DFT results

Q: What does r2SCAN give for Sr3ZnON2 in P4/mmm?
A: The calculated slope of the minimum direct gap vs. ln(V/V_0) is -2.22 eV and the inverse volume compressibility is 77.3 GPa.

Q: What does r²SCAN+U give for Co1 La2 O6 Sn1 in #12?
A: The calculated slope of the minimum direct gap vs. ln(V/V_0) is 1.54 eV, the log-log slope of magnetic moment versus volume is 0.02 and the inverse volume compressibility is 147 GPa.